| crystal | theory | result |
|---|---|---|
| tetragonal NbP(001) on top of monoclinic Pt5Se4(001) | r2SCAN+rVV10 | shortest nearest-neighbour distance across the interface 2.51 Å |
| P63/mmc MoSe2(0001) on Cmcm InPO4(001) | r2SCAN+rVV10 | shortest nearest-neighbour distance across the interface 2.77 Å |
| C49 ZrSi2(010) on top of monoclinic ScTaO4(110) | r2SCAN+rVV10 | shortest nearest-neighbour distance across the interface 2.10 Å |
| cubic YPt3(111) on top of hexagonal MoSe2(0001) | r2SCAN+rVV10 | shortest nearest-neighbour distance across the interface 2.60 Å; interface dipole -0.114 eV |
| orthorhombic TiGe2(111) on top of tetragonal CuAlS2(101) | r2SCAN+rVV10 | shortest nearest-neighbour distance across the interface 2.35 Å; interface dipole -0.29 eV |
| cubic TiN(100) on top of cubic RbHgF3(100) | r2SCAN+rVV10 | shortest nearest-neighbour distance across the interface 1.76 Å; interface dipole -1.97 eV |
| MoSi2-type TaNi2(110) on top of hexagonal TlInS2(0001) | r2SCAN+rVV10 | shortest nearest-neighbour distance across the interface 2.64 Å; interface dipole 1.52 eV |
| CsCl-type NdCd(100) on top of cubic InP(100) | r2SCAN+rVV10 | shortest nearest-neighbour distance across the interface 2.65 Å; interface dipole -1.07 eV |
| orthorhombic BaTiO3(100) on top of tetragonal SrWO4(001) | r2SCAN+rVV10 | shortest nearest-neighbour distance across the interface 2.25 Å |
| α-V2C(010) on top of hexagonal AlN(10-10) | r2SCAN+rVV10 | shortest nearest-neighbour distance across the interface 1.94 Å; interface dipole 0.46 eV |
| rhombohedral PdCoO2(0001) on top of rhombohedral Y6WO12(10-11) | r2SCAN+rVV10 | shortest nearest-neighbour distance across the interface 2.08 Å; interface dipole 0.945 eV |
| pyrochlore La2Sn2O7(100) on top of tetragonal K2HgO2(001) | r2SCAN+rVV10 | shortest nearest-neighbour distance across the interface 2.06 Å |